Simulation summary

Task: estimate the r²SCAN result for Pt3Fe2W in P4/mmm.
Answer: 5d-projected local density of states at the Fermi level per eV per tungsten atom 0.63, 3d-projected local density of states at the Fermi level per eV per iron atom 0.58 and 5d-projected local density of states at the Fermi level per eV per platinum atom 0.22

Q: What does r²SCAN give for InAuPtRh in F-43m?
A: The 4d-projected local density of states at the Fermi level per eV per rhodium atom is 0.32, the 5d-projected local density of states at the Fermi level per eV per platinum atom is 0.11, the 5d-projected local density of states at the Fermi level per eV per gold atom is 0.092, the 5s-projected local density of states at the Fermi level per eV per indium atom is 0.019 and the 5p-projected local density of states at the Fermi level per eV per indium atom is 0.13.

Task: estimate the r²SCAN result for GaZn3Cu4La2 in P-4m2.
Answer: 5d-projected local density of states at the Fermi level per eV per lanthanum atom 1.29, 4f-projected local density of states at the Fermi level per eV per lanthanum atom 0.092, 3d-projected local density of states at the Fermi level per eV per copper atom 0.10, 3d-projected local density of states at the Fermi level per eV per zinc atom 0.010, 4s-projected local density of states at the Fermi level per eV per gallium atom 0.042 and 4p-projected local density of states at the Fermi level per eV per gallium atom 0.56

Task: estimate the r2SCAN+U result for Mn3LuRa4O12 in R-3m.
Answer: 6d-projected local density of states at the Fermi level per eV per radium atom 0.042, 5d-projected local density of states at the Fermi level per eV per lutetium atom 0.038, 4f-projected local density of states at the Fermi level per eV per lutetium atom 0.18, 3d-projected local density of states at the Fermi level per eV per manganese atom 0.52 and 2p-projected local density of states at the Fermi level per eV per oxygen atom 0.65

Q: What does r²SCAN give for IrNi2B in Cmcm?
A: The 3d-projected local density of states at the Fermi level per eV per nickel atom is 0.95, the 5d-projected local density of states at the Fermi level per eV per iridium atom is 1.06 and the 2p-projected local density of states at the Fermi level per eV per boron atom is 0.12.

Task: estimate the r2SCAN+U result for cubic quadruple perovskite Mn7CaO12.
Answer: 3d-projected local density of states at the Fermi level per eV per calcium atom 0.005, 3d-projected local density of states at the Fermi level per eV per manganese atom 0.18 and 2p-projected local density of states at the Fermi level per eV per oxygen atom 0.080

Task: estimate the r²SCAN result for Nb4MoSb4 in I4/m.
Answer: 4d-projected local density of states at the Fermi level per eV per niobium atom 0.73, 4d-projected local density of states at the Fermi level per eV per molybdenum atom 0.30, 5s-projected local density of states at the Fermi level per eV per antimony atom 0.012 and 5p-projected local density of states at the Fermi level per eV per antimony atom 0.11

Q: What does r²SCAN give for SnNbLa in P4/nmm?
A: The 5d-projected local density of states at the Fermi level per eV per lanthanum atom is 0.43, the 4f-projected local density of states at the Fermi level per eV per lanthanum atom is 0.045, the 4d-projected local density of states at the Fermi level per eV per niobium atom is 0.58, the 5s-projected local density of states at the Fermi level per eV per tin atom is 0.004 and the 5p-projected local density of states at the Fermi level per eV per tin atom is 0.18.

Task: estimate the r²SCAN result for Ga2Pd2ScAc in P-3m1.
Answer: 6d-projected local density of states at the Fermi level per eV per actinium atom 0.71, 5f-projected local density of states at the Fermi level per eV per actinium atom 0.13, 3d-projected local density of states at the Fermi level per eV per scandium atom 0.82, 4d-projected local density of states at the Fermi level per eV per palladium atom 0.20, 4s-projected local density of states at the Fermi level per eV per gallium atom 0.023 and 4p-projected local density of states at the Fermi level per eV per gallium atom 0.87

Q: What does r2SCAN+rVV10 give for Hf4Co2Bi5 in P2/m?
A: The 5d-projected local density of states at the Fermi level per eV per hafnium atom is 0.42, the 3d-projected local density of states at the Fermi level per eV per cobalt atom is 0.47, the 6s-projected local density of states at the Fermi level per eV per bismuth atom is 0.023 and the 6p-projected local density of states at the Fermi level per eV per bismuth atom is 0.37.

Q: What does r²SCAN give for Zn2Ag2Y3 in C2/m?
A: The 4d-projected local density of states at the Fermi level per eV per yttrium atom is 0.90, the 4d-projected local density of states at the Fermi level per eV per silver atom is 0.052 and the 3d-projected local density of states at the Fermi level per eV per zinc atom is 0.009.

Task: estimate the r²SCAN result for Zn4Pd5Fe in P4/mmm.
Answer: 3d-projected local density of states at the Fermi level per eV per iron atom 1.01, 4d-projected local density of states at the Fermi level per eV per palladium atom 0.14 and 3d-projected local density of states at the Fermi level per eV per zinc atom 0.006

Q: What does r²SCAN give for Pt12FeMn3 in P4/mmm?
A: The 3d-projected local density of states at the Fermi level per eV per manganese atom is 0.19, the 3d-projected local density of states at the Fermi level per eV per iron atom is 0.38 and the 5d-projected local density of states at the Fermi level per eV per platinum atom is 0.76.

Task: estimate the r²SCAN result for PdCaBa2 in Pnna.
Answer: 5d-projected local density of states at the Fermi level per eV per barium atom 0.50, 3d-projected local density of states at the Fermi level per eV per calcium atom 0.19 and 4d-projected local density of states at the Fermi level per eV per palladium atom 0.022

Q: What does r²SCAN give for Mg2Ir2AgZn5 in P4/mbm?
A: The 5d-projected local density of states at the Fermi level per eV per iridium atom is 0.25, the 4d-projected local density of states at the Fermi level per eV per silver atom is 0.030 and the 3d-projected local density of states at the Fermi level per eV per zinc atom is 0.007.

Q: What does r²SCAN give for GaPt2Sc2 in C2/c?
A: The 3d-projected local density of states at the Fermi level per eV per scandium atom is 0.75, the 5d-projected local density of states at the Fermi level per eV per platinum atom is 0.16, the 4s-projected local density of states at the Fermi level per eV per gallium atom is 0.023 and the 4p-projected local density of states at the Fermi level per eV per gallium atom is 0.54.